r2SCAN+rVV10 run on Na4W11Si18 (sodium tungsten silicide) in P4/nmm, (001) facet finished: surface energy per unit area = 0.2 J m-2
r2SCAN+rVV10 run on Na2InAlSn4 in P21, (201) surface (remark: perhaps lowered by a distortion) finished: surface energy per unit area = 0.6 J m-2